DFT results

compound & symmetry & functional & result \\
\hline
monoclinic Li$_3$MnV$_2$Se$_6$ & C2/m & r2SCAN meta-GGA & closest V–Se contact distance 2.47 Å; closest Mn–Se contact distance 2.59 Å; closest Li–Se contact distance 2.67 Å \\
tetragonal Ti$_3$FeCo$_2$ & P4/mmm & r2SCAN meta-GGA & ⟨ε$_2$^inter⟩ (800–2500 nm) 17 \\